Simulation summary

Ti$_{2}$VSi$_{6}$ in C222 by r²SCAN => plasma frequency 4.2 eV, ⟨v_F²⟩^(1/2) 0.54 ×10⁶ m/s, logarithmic average phonon frequency ω$_{log}$ 32 meV, ħω̄_2 35 meV, electron-phonon coupling constant λ times mean square phonon energy 310 meV², phonon energy at which the cumulative electron-phonon coupling λ(ω) reaches half its total 33 meV
TbZnSn in P6$_{3}$/mmc by r²SCAN => ħω_p,a 2.6 eV, Drude plasma energy ħω_p in the c direction 1.6 eV
C15 TaV$_{2}$ by PBEsol+SOC => plasma frequency 3.3 eV, ⟨v_F²⟩^(1/2) 0.20 ×10⁶ m/s, N(E$_{F}$) for both spins 1.54 per eV per atom, λ$_{ep}$ 0.67, transport EPC parameter 0.73, phonon energy ħω where cumulative λ$_{tr}$(ω) reaches λ$_{tr}$/2 26 meV
ScPtIn in P$\bar{6}$2m by PBEsol+SOC => plasma frequency 3.3 eV, ⟨v_F²⟩^(1/2) 0.33 ×10⁶ m/s, logarithmic average phonon frequency ω$_{log}$ 10 meV, ħω̄_2 15 meV, electron-phonon coupling constant λ times mean square phonon energy 130 meV², phonon energy at which the cumulative electron-phonon coupling λ(ω) reaches half its total 11 meV